Simulation summary

When NiSi3P4 (I-42m) is calculated with PBE, the cell volume is 282.8 Å³ and the number of atoms in the cell is 16. When Al₂PtCo₃Rh₂ (Pmmm) is calculated with HSE06, the cell volume (8 atoms) is 106.8 Å³.